{"formula": "AsCd2I", "sg": "P3m1, No. 156", "case": "2D sheet, 1L nanosheet", "xc": "LDA", "energy of cleavage [J/m2]": 0.18}
{"formula": "HfSeTe", "sg": "P3m1", "case": "sheet, 1 layer", "xc": "PBE+D3(BJ)", "energy of cleavage [J/m2]": 0.46}
{"formula": "Bi2GeTe4", "sg": "R3m, No. 160", "case": "2D sheet, 2-layer slab", "xc": "rVV10", "energy of cleavage [J/m2]": 0.50}
{"formula": "CoTe2", "sg": "P-3m1", "case": "sheet, 2 layers", "xc": "PBE+D2", "energy of cleavage [J/m2]": 0.80}
{"formula": "ordered GaTe0.5Se0.5", "sg": "R3m, No. 160", "case": "2D sheet, 2-layer slab", "xc": "PBE+D3(BJ)", "energy of cleavage [J/m2]": 0.33}
{"formula": "3R-WS2", "sg": "R3m", "case": "sheet, 1 layer", "xc": "PBE+D3(BJ)", "energy of cleavage [J/m2]": 0.55}
{"formula": "TaSe2 (tantalum diselenide)", "sg": "P6_3/mmc, No. 194", "case": "2D sheet, 2-layer slab", "xc": "LDA", "energy of cleavage [J/m2]": 0.25}
{"formula": "MnSSe", "sg": "P2/m", "case": "sheet, 1 layer", "xc": "LDA", "energy of cleavage [J/m2]": 0.40}
{"formula": "S8Sn3Zr", "sg": "P2/m, No. 10", "case": "2D sheet, 1L nanosheet", "xc": "PBE+D3(BJ)", "energy of cleavage [J/m2]": 0.34}
{"formula": "ordered Zn0.75Cd0.25Cl2", "sg": "R-3m, No. 166", "case": "2D sheet, 2-layer slab", "xc": "LDA", "energy of cleavage [J/m2]": 0.17}
{"formula": "SSeW", "sg": "R3m, No. 160", "case": "2D sheet, 1L nanosheet", "xc": "CHGNet 0.3.0+D3(BJ) (machine-learned potential)", "energy of cleavage [J/m2]": 0.54}
{"formula": "ordered MoS1.5Se0.5", "sg": "Pm, No. 6", "case": "2D sheet, 1L nanosheet", "xc": "r2SCAN+D3(BJ)", "energy of cleavage [J/m2]": 0.44}
{"formula": "Sb2SnTe4", "sg": "R-3m, No. 166", "case": "2D sheet, 2-layer slab", "xc": "rev-vdW-DF2", "remark": "doubtful", "energy of cleavage [J/m2]": 0.35}
{"formula": "HfSSe", "sg": "P3m1, No. 156", "case": "2D sheet, 4-layer slab", "xc": "PBE+D3(BJ)", "energy of cleavage [J/m2]": 0.44}
{"formula": "brucite-type CoH2O2", "case": "2D sheet, 2-layer slab", "xc": "rev-vdW-DF2", "energy of cleavage [J/m2]": 0.55}
{"formula": "beta-lead monoxide", "sg": "Pbcm, No. 57", "case": "2D sheet, 2-layer slab", "xc": "PBE+D3(BJ)", "energy of cleavage [J/m2]": 0.41}